Calculated properties

Within DFT (r2SCAN), Zn2Rh4TiGe (P4/mmm, No. 123) is found to have a colour CIELAB (L*) of 77, a colour CIELAB (a*) of -1, a colour CIELAB (b*) of -2 and a colour CIELAB (C*) of 2. La4Ni3Zn (Pmm2) was studied in DFT (r2SCAN), where its colour CIELAB (L*) equals 80, its colour CIELAB (a*) equals 0.00, its colour CIELAB (b*) equals 0.00 and its colour CIELAB (C*) equals 0.00. AlZnAg (P3m1, No. 156) was studied in DFT (r2SCAN), where its colour CIELAB (L*) equals 91, its colour CIELAB (a*) equals 1, its colour CIELAB (b*) equals -1 and its colour CIELAB (C*) equals 1. SrPt2ZnGa (I-4m2) was studied in DFT (r2SCAN), where its colour CIELAB (L*) equals 77, its colour CIELAB (a*) equals 6, its colour CIELAB (b*) equals 2 and its colour CIELAB (C*) equals 6. Ga3Au5Ca2 (P-4m2, No. 115) was studied in DFT (r2SCAN), where its colour CIELAB (L*) equals 82, its colour CIELAB (a*) equals -6, its colour CIELAB (b*) equals 5 and its colour CIELAB (C*) equals 8. La2Ir5Ga4 (Fmmm) was studied in DFT (r2SCAN), where its colour CIELAB (L*) equals 77, its colour CIELAB (a*) equals 2, its colour CIELAB (b*) equals 0.00 and its colour CIELAB (C*) equals 2. Within DFT (r2SCAN), CuRuLa (Imma, No. 74) is found to have a colour CIELAB (L*) of 80, a colour CIELAB (a*) of 1, a colour CIELAB (b*) of -1 and a colour CIELAB (C*) of 1. HgLa5Te4 (I4/m, No. 87) was studied in r²SCAN+rVV10, where its colour CIELAB (L*) equals 57, its colour CIELAB (a*) equals 16, its colour CIELAB (b*) equals 7 and its colour CIELAB (C*) equals 17.